First-principles data

- hexagonal Ge3Sb2O9 (P63/m): TASK theoretical min. direct gap minus Eg (TASK mGGA) 0.36 eV
- rock-salt barium oxide: TASK theoretical min. direct gap minus Eg (TASK mGGA) 0.00 eV
- tetragonal AlAg2BO4 (I-4): TASK theoretical min. direct gap minus Eg (TASK mGGA) 0.35 eV